{"compound": "AgLi₂PS₄", "space_group": "No. 121", "method": "HSE06 hybrid DFT", "unit cell volume [Å³]": 320.5, "number of formula units Z": 2}
{"compound": "intermetallic Ti₃Ru₂Zn", "space_group": "No. 123", "method": "r2SCAN meta-GGA", "cell volume V [Å³]": 88.02, "number of atoms in the cell": 6, "volume per atom [Å³]": 14.67}
{"compound": "intermetallic WCu₅", "space_group": "No. 182", "method": "r2SCAN meta-GGA", "cell volume V [Å³]": 148.3, "number of formula units Z": 2}
{"compound": "Cu₂Ti₃Nb(PO₄)₆", "space_group": "No. 146", "method": "r2SCAN+U", "unit-cell volume (hexagonal axes, Z = 3) [Å³]": 1361}
{"compound": "barium calcium tin oxide (BaCa₂Sn₃O₉)", "space_group": "No. 123", "method": "optB88-vdW", "conventional cell volume [Å³]": 209.8, "number of formula units Z": 1}
{"compound": "Zn2Al3", "space_group": "R-3m", "method": "r2SCAN meta-GGA", "cell volume V (hexagonal axes, 15 atoms) [Å³]": 231.3}
{"compound": "barium titanium zirconium oxide (Ba₃TiZr₂O₉)", "space_group": "No. 164", "method": "HSE06 hybrid DFT", "volume of the conventional unit cell [Å³]": 209.4, "number of formula units Z": 1}
{"compound": "Au12In3Al", "space_group": "P4/mmm", "method": "r2SCAN meta-GGA", "conventional cell volume [Å³]": 288.0, "number of formula units Z": 1}
{"compound": "Mg3PtAl3Ge2", "space_group": "P-62m", "method": "PET-OMAD-S (machine-learned potential)", "unit cell volume [Å³]": 156.9, "number of atoms in the cell": 9}
{"compound": "Y5TiZn6", "space_group": "Immm", "method": "HSE06 hybrid DFT", "volume of the conventional unit cell (24 atoms) [Å³]": 517.6}
{"compound": "TiNbGe2As2", "space_group": "P4mm", "method": "r2SCAN meta-GGA", "unit-cell volume (6 atoms) [Å³]": 100.7}
{"compound": "tin(IV) oxide", "space_group": "No. 137", "method": "DFT-LDA", "conventional cell volume (Z = 2) [Å³]": 67.63}
{"compound": "Be₂Ge₂P₃Sb", "space_group": "No. 5", "method": "optB86b-vdW", "volume of the unit cell [Å³]": 309.4, "number of formula units Z": 2}
{"compound": "Au3Fe", "space_group": "C2/m", "method": "SevenNet-0 (machine-learned potential)", "remark": "doubtful: it relaxed to a cell whose proportions differ from the given one's by over 8%", "volume of the conventional unit cell (8 atoms) [Å³]": 133.2}
{"compound": "intermetallic LaZn₂Al₂", "space_group": "No. 139", "method": "r2SCAN meta-GGA", "cell volume V [Å³]": 197.5, "number of atoms in the cell": 10}
{"compound": "magnesium platinum silicide (Mg₂Pt₃Si)", "space_group": "No. 166", "method": "DFT (PBEsol)", "cell volume (hexagonal axes) [Å³]": 286.1, "number of formula units Z": 3}
{"compound": "Al₅AsSb₄", "space_group": "No. 160", "method": "DFT (PBEsol)", "conventional cell volume (hexagonal axes) [Å³]": 840.6, "number of formula units Z": 3, "volume per atom [Å³]": 28.02}
{"compound": "barium iron cobalt germanide (BaFeCoGe₂)", "space_group": "No. 129", "method": "r2SCAN meta-GGA", "cell volume V (10 atoms) [Å³]": 207.0, "volume per atom [Å³]": 20.70}
{"compound": "gallium tin arsenide (GaSn₃As₅)", "space_group": "No. 81", "method": "r2SCAN+rVV10", "volume of the conventional unit cell (72 atoms) [Å³]": 1899}
{"compound": "intermetallic ZrPd₇", "space_group": "No. 139", "method": "r2SCAN meta-GGA", "unit cell volume (16 atoms) [Å³]": 248.0}
{"compound": "intermetallic Nb₆AlPb", "space_group": "No. 200", "method": "r2SCAN meta-GGA", "unit-cell volume (Z = 1) [Å³]": 146.1}
{"compound": "SrCd5O6", "space_group": "C2/m", "method": "DFT (PBEsol)", "volume of the conventional unit cell (Z = 2) [Å³]": 322.9}
{"compound": "intermetallic MgGa", "space_group": "No. 123", "method": "r2SCAN meta-GGA", "cell volume [Å³]": 36.78, "number of formula units Z": 1, "volume per atom [Å³]": 18.39}
{"compound": "MgCdSe2", "space_group": "P63mc", "method": "DFT (PBE)", "conventional cell volume (8 atoms) [Å³]": 226.8}